When a film of MgAl2O4(100) on Pt(100) is calculated with r²SCAN+rVV10 (remark: an idealized interface; this method failed its lab check), the relaxed-ion inverse interface capacitance is -0.7 m²/F and the additional equivalent oxide thickness (EOT) including ionic relaxation is -0.2 Å.